Experiment gives ZnAl2O4 (gahnite, Fd-3m) a refractive index of 1.78 (at 589 nm). DFT-PBEsol gives ZnAl2O4 (space group Cmcm) a lowest optical phonon at the zone centre (negative if imaginary) of 56.82 cm⁻¹, a mean electronic relative permittivity of 3.838 and a long-wavelength refractive index (mean over directions) of 1.959.

DFT (r2SCAN) predicts that Ba2MnRhO6 (space group Fm-3m, #225) has a mean spins with what they induce (Mn) of 5.3 μB.

DFT (r2SCAN) predicts that the (100) surface plane of C15 YFe2 (terminated by 2 Fe, with Y beneath) has a work function of 3.56 eV.

DFT (r2SCAN) predicts that Y4Al4O11 (space group P1, #1) has a largest shear thickness coupling k2 of 0.6 %, a largest clamped film e31f of 0.53 C/m² and a largest harvesting figure of 1.6 GPa.

DFT (r2SCAN) predicts that LiZr3N4 (space group Pm-3m) has a net moment of 0.00 μB/atom.

In the lab, CoBe (Pm-3m) shows a density of 6.307 g/cm³ (X-ray density). DFT (r2SCAN) predicts that CoBe (space group Pm-3m, #221) has a shear modulus of 119 GPa, a Young's modulus of 299 GPa, a Poisson ratio of 0.26, a density of 6.62 g/cm³, a hydrostatic bulk modulus of 208 GPa and a universal anisotropy index of 0.74.

DFT (r2SCAN) gives CaCu3Ga2 (space group Cmcm, #63) a quadrupole coupling size (Ga) of 15.3 MHz and a highest NQR line (Ga) of 7.73 MHz.

DFT (r2SCAN) gives Ti8Au2C3N3 (space group P-3m1, #164) a bulk modulus of 217 GPa.

DFT-PBEsol gives Cs3KAu2AsP (space group Pm) a lowest optical phonon at the zone centre (negative if imaginary) of 36.48 cm⁻¹.

DFT (r2SCAN) predicts that In14GaBi (space group P4/mmm, #123) has a volume of 26.4 Å³/atom.

r2SCAN+rVV10 predicts that Co2MnSi(110) with a NbP(001) overlayer has a shortest distance across of 2.46 Å.

hybrid DFT (HSE06) gives a neutral Y vacancy defect (Vac_Y) in tetragonal yttrium oxychloride (24-atom cell) a computed widest gap near the Fermi level of 3.829 eV, a computed gap between filled and empty levels of 0.644 eV, a net spin moment of the cell of 3 μB and a largest spin moment on one atom of 0.571 μB.